DFT results

Task: estimate the DFT-r2SCAN result for LiRuO3 in C2/m.
Answer: unit cell volume (20 atoms) 202.2 Å³

Task: estimate the r²SCAN+rVV10 result for Ag3TaTe4 in P-43m.
Answer: cell volume 257.1 Å³ and number of atoms in the cell 8

Task: estimate the DFT-PBEsol result for Ba3Al2O6 in I4/mmm.
Answer: cell volume (Z = 2) 319.3 Å³

Task: estimate the DFT-r2SCAN result for CuCN2 in P63/mmc.
Answer: volume of the conventional unit cell 80.82 Å³ and number of formula units Z 2

Task: estimate the HISS result for Sr3Zn2O5 in Immm.
Answer: cell volume 286.0 Å³ and number of atoms in the cell 20

Task: estimate the DFT (LDA) result for Pt3SSe5 in Cm.
Answer: volume of the conventional unit cell (Z = 2) 347.9 Å³

Task: estimate the PET-MAD-S 1.6 (machine-learned potential) result for Au4Sn2BiSb in Cccm.
Answer: unit cell volume (32 atoms) 759.4 Å³

Q: What does vdW-DF2 give for Zr3GeO8 in C2/m?
A: The cell volume V (Z = 2) is 310.7 Å³.

Q: What does PET-OMat-S (machine-learned potential) give for Cu4SnAs10 in R3m?
A: The cell volume V (hexagonal axes) is 1044 Å³ and the number of formula units Z is 3.

Task: estimate the DFT-r2SCAN result for Mn4RhS8 in R3m.
Answer: conventional cell volume (hexagonal axes, Z = 3) 732.0 Å³

Q: What does DFT-PBEsol give for In2Ga3AlP6 in P3m1?
A: The unit cell volume is 262.3 Å³ and the number of atoms in the cell is 12.

Task: estimate the DFT-r2SCAN result for ZrRh5Al4 in P4/mmm.
Answer: unit cell volume 140.5 Å³ and number of formula units Z 1